Simulation summary

compound, symmetry, functional, remark, result
BiHf3Pd3Sb2, "P-62m, hexagonal", PBEsol, -, unit cell volume 175.9 Å³; number of atoms in the cell 9
SnBiSbSe4, R3m, LDA, -, "conventional cell volume (hexagonal axes, 21 atoms) 532.4 Å³"
AsSbSnSr2, "P2_1/m, monoclinic", r2SCAN, -, unit-cell volume 346.7 Å³; number of atoms in the cell 10; volume per atom 34.67 Å³
Cd5Te8Zn3, "P1, triclinic", bond-order (force field), doubtful: it relaxed to a cell whose proportions differ from the given one's by over 8%, unit cell volume 624.5 Å³; number of formula units Z 1; volume per atom 39.03 Å³
LiScO2, R-3m, MACE-MPA-0 (machine-learned potential), -, "unit cell volume (hexagonal axes, 12 atoms) 125.3 Å³"
hexagonal diamond Si, "P6_3/mmc, hexagonal", EDIP (force field), -, unit cell volume (4 atoms) 80.07 Å³
GeLiNO, "R3m, rhombohedral", SevenNet-l3i5 (machine-learned potential), -, conventional cell volume (hexagonal axes) 133.4 Å³; number of formula units Z 3; volume per atom 11.12 Å³
hcp Au, "P6_3/mmc, hexagonal", r2SCAN, -, volume of the unit cell 35.13 Å³; number of atoms in the cell 2; volume per atom 17.57 Å³
TiWAl4, Amm2, r2SCAN, -, unit cell volume 183.1 Å³; number of formula units Z 2; volume per atom 15.26 Å³
Ag5Bi3S7, "R3m, rhombohedral", PBE, -, cell volume V (hexagonal axes) 1000 Å³; number of formula units Z 3
Cu2GeHgSe3Te, "Amm2, orthorhombic", PET-OMat-S (machine-learned potential), -, unit cell volume (Z = 4) 812.7 Å³
Pd, -, PBE, -, unit-cell volume 61.26 Å³; number of atoms in the cell 4